Computed values

TlSc3Te5 (C2/m, no. 12), temperature: 300 by r²SCAN → τ_4ph⁻¹/τ_tot⁻¹ for heat-carrying modes (r2SCAN-BTE, T = 300 K) 18.6 %, Λ at κ_cum/κL = 0.5 (r2SCAN phonon BTE, 300 K) 2.0 nm
Sc12Co6Al (Im-3, no. 204), temperature: 300 by r²SCAN → τ_4ph⁻¹/τ_tot⁻¹ for heat-carrying modes (r2SCAN-BTE, T = 300 K) 4.3 %, Λ at κ_cum/κL = 0.5 (r2SCAN phonon BTE, 300 K) 39.6 nm